DFT results

| formula | space group | system | method | remark | result |
|---|---|---|---|---|---|
| MgCdS2 | P-4m2 | - | r²SCAN | signs depend on the cell's orientation | electrooptic constant r51 -1.86 pm/V; electrooptic constant r13 -1.77 pm/V |
| La2Pt3Au4 | Fmmm, #69 | - | r²SCAN | elastically unstable | elastic stiffness constant C44 40.3 GPa; elastic stiffness constant C55 -9.2 GPa; elastic stiffness constant C66 51.3 GPa |
| CuC10O2N2H8S2 | P-1, #2 | - | r2SCAN+rVV10 | - | saturation magnetisation μ_0M_s 0.044 T |
| K2RbTlI4 | P2/m | - | PET-OMat-S (machine-learned potential) | - | K_0 11 GPa |
| HfPdAgZn | F-43m, #216 | - | r²SCAN | - | imaginary part of the interband dielectric function at 3 eV 8.7; imaginary part of the interband dielectric function at 5 eV 9.0 |
| BaPt2SnAs | P2_1/m, #11 | - | r²SCAN | - | R at λ = 450 nm 38 %; R at λ = 550 nm 55 %; R at λ = 633 nm 60 %; R at λ = 650 nm 60 % |
| rock-salt MgO(100) on top of rhombohedral Sb2Te3(0001) | - | - | r2SCAN+rVV10 with HSE06 band edges | - | valence band offset E_v(MgO) − E_v(Sb2Te3) -1.64 eV; conduction band offset E_c(MgO) − E_c(Sb2Te3) 4.84 eV |
| WZnAl2 | I4/mmm | - | r²SCAN | - | density of states at the Fermi energy including spin-orbit interaction 0.06 per eV per atom; cohesive energy with SOC 4.20 eV per atom |
| ScAlCl6 | C2, #5 | - | r2SCAN+D3(BJ)-ATM+SOC | - | theoretical bandgap energy 4.16 eV |
| SnSeO5 | C2/c, #15 | external pressure of 1.5 GPa | r²SCAN | - | lowest photon energy hν with α ≥ 10 μm⁻¹ 4.178 eV; reflectivity R(λ = 589 nm) 9.940 %; index of refraction at 589 nm 1.921; optical constant k at λ = 589 nm 0.000; index of refraction at 193 nm 2.054; optical constant k at λ = 193 nm 0.546 |
| B2PN | I-42d, #122 | - | GFN1-xTB (tight binding) | - | cell volume per atom 8.7 Å^3/atom |
| MnVF5·2H2O | Imma | - | r2SCAN+U | - | energy above the convex hull 0.0 meV/atom; theoretical density 2.86 g/cm^3 |